Computed values

Within PBEsol, NaCl-type barium sulfide is found to have a conventional cell volume of 253.9 Å³ and a number of atoms in the cell of 8. Within revTPSS, GaSc2N3 (P-3m1) is found to have a volume of the unit cell of 65.00 Å³, a number of formula units Z of 1 and a volume per atom of 10.83 Å³. MnP-type nickel germanide was studied in vdW-DF-cx, where its cell volume V (Z = 4) equals 107.2 Å³ and its volume per atom equals 13.40 Å³. Within MACE-MPA-0+D3(BJ) (machine-learned potential), orthorhombic silicon disulfide is found to have a cell volume of 290.3 Å³ and a number of formula units Z of 4. ThLi2P2 (P-3m1) was studied in r2SCAN+rVV10, where its cell volume (Z = 1) equals 103.0 Å³ and its volume per atom equals 20.59 Å³. Within r2SCAN+rVV10, dimanganese nitride (P-31m) is found to have a unit cell volume of 88.90 Å³, a number of formula units Z of 3 and a volume per atom of 9.877 Å³. cobalt monosilicide (Fm-3m) was studied in revPBE, where its volume of the conventional unit cell equals 103.6 Å³ and its number of formula units Z equals 4. GaCuF6 (R32) was studied in PBE, where its unit cell volume (hexagonal axes, Z = 6) equals 597.6 Å³ and its volume per atom equals 12.45 Å³. zinc selenide (R3m) was studied in SevenNet-l3i5 (machine-learned potential), where its unit cell volume (hexagonal axes, Z = 15) equals 711.3 Å³ and its volume per atom equals 23.71 Å³. Within r2SCAN+rVV10, yttrium oxychloride (P213) is found to have a unit-cell volume (Z = 4) of 215.4 Å³ and a volume per atom of 17.95 Å³. Co3MnY3 (C2/m) was studied in r2SCAN, where its cell volume (28 atoms) equals 549.9 Å³. Within PET-OMat-S (machine-learned potential), potassium chromite (C2/m) is found to have a unit-cell volume of 101.3 Å³, a number of formula units Z of 2 and a volume per atom of 12.66 Å³. Within MACE-MPA-0 (machine-learned potential), ordered PtGe0.25Si0.75 (Pm) is found to have a conventional cell volume (8 atoms) of 124.6 Å³ and a volume per atom of 15.57 Å³. GaPd2Sr (R-3m) was studied in PBEsol, where its cell volume V (hexagonal axes, Z = 3) equals 256.9 Å³. Within r2SCAN+D4, Cu2BeI4 (I-42m) is found to have a cell volume of 406.5 Å³ and a number of atoms in the cell of 14. Within r2SCAN+U, LiNiO2 (P21/c) is found to have a unit cell volume (Z = 2) of 67.04 Å³.